Computed values

Formula	Symmetry	Method	Result
Cs6Fe4O9	C2	r2SCAN	unit-cell volume 791.9 Å³; number of atoms in the cell 38
Cu5NiSn2	Pmm2	PET-OMat-S (machine-learned potential)	conventional cell volume 112.9 Å³; number of atoms in the cell 8
F6PbZn	R-3	MACE-MPA-0 (machine-learned potential)	cell volume (hexagonal axes) 298.9 Å³; number of formula units Z 3
CuGaSe2	I41/amd	MACE-MPA-0 (machine-learned potential)	unit cell volume (16 atoms) 301.9 Å³
Co4PtPd2Ni3	P4mm	r2SCAN	unit-cell volume 121.7 Å³; number of formula units Z 1
BaGaSi	P-6m2	MS-B86bl	volume of the unit cell 80.91 Å³; number of formula units Z 1
ilmenite LiNbO3	-	PBE	unit cell volume (hexagonal axes) 343.2 Å³; number of formula units Z 6
KB6	Pm-3m	LAK	cell volume 75.32 Å³; number of atoms in the cell 7